Simulation summary

CuPbRbF6 (space group Imma); r²SCAN; E_hull 49 meV per atom; cohesive energy of the solid 3.73 eV/atom; crystal density 5.22 g/cm³; SOC-corrected formation energy -2.270 eV/atom
Tm6TeO12 (space group R-3); r²SCAN (remark: 4f levels left out); E_hull 0.0 meV per atom; crystal density 9.06 g/cm³; SOC-corrected formation energy -3.492 eV/atom
CaAcPS (space group R3m); r2SCAN+rVV10; E_hull 91 meV per atom; cohesive energy of the solid 5.19 eV/atom; crystal density 5.00 g/cm³; SOC-corrected formation energy -2.024 eV/atom
B20 RuGe (space group P2_13); r²SCAN; E_hull 7 meV per atom; cohesive energy of the solid 5.35 eV/atom; crystal density 10.09 g/cm³